Computed values

According to r2SCAN+rVV10, K2Tl2Te2S [C2/m, monoclinic] has a L* value of 65, a colour parameter a* of 16, a b* value of 14 and a CIELAB chroma of 21.